We ran r2SCAN on Zr₃NiIr₂ZnGa₂ (space group Amm2, orthorhombic) and found that its calculated energy band gap is 0.0 eV. We ran HSE06 on Tl₃VSe₂S₂ (space group Fmm2, orthorhombic) and found that its calculated energy band gap is 2.0 eV. When TiRu₂Ni (space group P4/mmm, tetragonal) is calculated with HSE03, the calculated energy band gap is 0.0 eV. When Na₅LiB₆O₁₂ (space group C2, monoclinic) is calculated with HSE06, the calculated energy band gap is 8.4 eV. When Na₂HOCl (space group P2₁/m, monoclinic) is calculated with r2SCAN, the calculated energy band gap is 4.7 eV. When SiAs₄Se₈ (space group F4̄3m, cubic) is calculated with evGW0, the calculated energy band gap is 1.1 eV. When Li₂CuO₂F (space group C2/m, monoclinic) is calculated with HSE06, the calculated energy band gap is 2.5 eV. We ran HSE06 on ordered Sn₀.₂Ge₀.₈Se₀.₂Te₀.₈ (space group I4/mmm, tetragonal) and found that its calculated energy band gap is 0.4 eV. We ran HSE06 on ordered Sn₀.₄Si₀.₆ (space group C2/m, monoclinic) and found that its calculated energy band gap is 0.7 eV. We ran r²SCAN+rVV10 on MgZrTe₃ (space group C2/m, monoclinic) (remark: without spin-orbit coupling) and found that its calculated energy band gap is 0.1 eV. When Ti2MoAu (space group Fm-3m) is calculated with HISS, the calculated energy band gap is 0.0 eV. We ran r²SCAN+U on Ba₂GdMoO₆ (space group C2/m, monoclinic) and found that its calculated energy band gap is 0.9 eV. When Ta₄ZnB (space group P4/mcc, tetragonal) is calculated with r2SCAN, the calculated energy band gap is 0.0 eV. We ran r²SCAN+rVV10 on CaGa₂Te₂S₂ (space group R3̄m, rhombohedral) and found that its calculated energy band gap is 1.8 eV. As measured, bulk In2Te3 (α, F-43m) has a band gap of 1.2 eV (0 K). When the (0001) surface of In2Te3 (space group R-3c) (10.0 Å film) is calculated with PBEsol (remark: doubtful: the gap is so narrow that the bands may be crossed or inverted), the calculated energy band gap is 0.1 eV. We ran G0W0 with spin-orbit coupling on Ca₂PbGeTe₄ (space group Cmmm, orthorhombic) and found that its calculated energy band gap is 0.7 eV. We ran HSE06 on C₄H₁₂AuN (space group P4/nmm, tetragonal) and found that its calculated energy band gap is 3.8 eV. When MnFe₂Cl₆ (space group Ibam, orthorhombic) is calculated with r²SCAN+U+rVV10, the calculated energy band gap is 3.2 eV. We ran HSE06 on Ga₅As₃Te₃ (space group Cm, monoclinic) and found that its calculated energy band gap is 0.3 eV. When AlGaN2 (space group P3m1) (+2.4% uniaxial strain along [11-20], other dimensions held) is calculated with HSE06, the calculated energy band gap is 3.6 eV. We ran HSE06 on MgIn2Te4 (space group I4/m) and found that its calculated energy band gap is 1.6 eV. When Hf2SnVO8 (space group Cmm2) is calculated with revPBE0, the calculated energy band gap is 3.7 eV. We ran DD-r²SCANH on InAl₂N₃ (space group I4̄m2, tetragonal) and found that its calculated energy band gap is 3.4 eV. We ran HSE06 on Cs3Pb2NpSe6 (space group C2/m) and found that its calculated energy band gap is 0.0 eV.